Computed values

Y2AsPSe8 (C2) by rVV10 -> lowest Γ-point phonon frequency excluding acoustic modes (imaginary reported as negative) 41.02 cm-1
rhombohedral Sc2CdO4 (R3m) by r²SCAN -> lowest Γ-point phonon frequency excluding acoustic modes (imaginary reported as negative) 64.56 cm-1, direction-averaged optical dielectric constant 4.323, zero-frequency electronic refractive index (directional average) 2.079, optical birefringence (extraordinary minus ordinary) 0.011
monoclinic ordered BaSn0.5Ge0.5O3 (P2_1) by GGA-PBEsol -> lowest Γ-point phonon frequency excluding acoustic modes (imaginary reported as negative) 41.99 cm-1, direction-averaged optical dielectric constant 3.577, zero-frequency electronic refractive index (directional average) 1.891
monoclinic NiW3B4 (Cm) by HSE -> lowest Γ-point phonon frequency excluding acoustic modes (imaginary reported as negative) 98.65 cm-1
As3P (P-1) by r2SCAN+D3(BJ) -> lowest Γ-point phonon frequency excluding acoustic modes (imaginary reported as negative) 71.96 cm-1
monoclinic Mg3Nb2O8 (C2/m), -4.5% uniaxial strain along [001], other dimensions held by HISS -> lowest Γ-point phonon frequency excluding acoustic modes (imaginary reported as negative) 131.2 cm-1
KNa2H3 (Immm) by GGA-PBEsol -> lowest Γ-point phonon frequency excluding acoustic modes (imaginary reported as negative) 40.65 cm-1, direction-averaged optical dielectric constant 3.046, zero-frequency electronic refractive index (directional average) 1.745
orthorhombic HfTi2GeO8 (Cmmm) by GGA-PBEsol -> lowest Γ-point phonon frequency excluding acoustic modes (imaginary reported as negative) -54.67 cm-1